DFT results

DFT (r2SCAN) predicts that EuBeTaO5 (C2/c) (remark: the magnetic order is undecided) has a magnetic moment per formula unit of 6.0 μB.